rhombohedral YZn$_{9}$In$_{2}$ (No. 166)
functional: r²SCAN
convex hull distance ΔE$_{hull}$: 101 meV per atom
E$_{coh}$: 1.97 eV/atom
density of states at the Fermi energy: 0.30 per eV per atom
band-structure Sommerfeld coefficient γ$_{band}$: 8.5 mJ/(mol K²)
calculated density: 7.36 g/cm^3

orthorhombic In$_{5}$Sn$_{2}$Bi (No. 55)
functional: r²SCAN
E$_{coh}$: 2.55 eV/atom
density of states at the Fermi energy: 0.41 per eV per atom
band-structure Sommerfeld coefficient γ$_{band}$: 7.76 mJ/(mol K²)
calculated density: 7.29 g/cm^3
spin-orbit-corrected formation energy per atom: 0.055 eV/atom

BaPr2In2O7 (P42/mnm)
functional: r²SCAN
isochoric heat capacity C$_{V}$ at T = 50 K: 55 J/(mol K)
isochoric heat capacity C$_{V}$ at T = 100 K: 131 J/(mol K)
isochoric heat capacity C$_{V}$ at T = 200 K: 216 J/(mol K)
isochoric heat capacity C$_{V}$ at T = 298 K: 252 J/(mol K)
isochoric heat capacity C$_{V}$ at T = 600 K: 286 J/(mol K)
isochoric heat capacity C$_{V}$ at T = 1000 K: 294 J/(mol K)

tetragonal HfMn$_{4}$As$_{2}$ (No. 136)
functional: PBEsol+DMFT
Sommerfeld coefficient: 36.477 mJ/(mol K²)

B2 NiTi
functional: PBEsol+DMFT
Sommerfeld coefficient: 7.896 mJ/(mol K²)

orthorhombic CoNi$_{3}$Al$_{3}$ (No. 44)
functional: PBEsol+DMFT
Sommerfeld coefficient: 27.188 mJ/(mol K²)

cubic Ni$_{2}$AuSn (No. 225)
functional: r²SCAN
convex hull distance ΔE$_{hull}$: 76 meV per atom
E$_{coh}$: 4.06 eV/atom
density of states at the Fermi energy: 0.49 per eV per atom
band-structure Sommerfeld coefficient γ$_{band}$: 4.64 mJ/(mol K²)
calculated density: 12.47 g/cm^3
spin-orbit-corrected formation energy per atom: -0.066 eV/atom

orthorhombic SrSnSb (No. 63)
functional: r2SCAN+rVV10
convex hull distance ΔE$_{hull}$: 118 meV per atom
E$_{coh}$: 3.40 eV/atom
density of states at the Fermi energy: 0.60 per eV per atom
band-structure Sommerfeld coefficient γ$_{band}$: 4.26 mJ/(mol K²)
calculated density: 5.34 g/cm^3
spin-orbit-corrected formation energy per atom: -0.667 eV/atom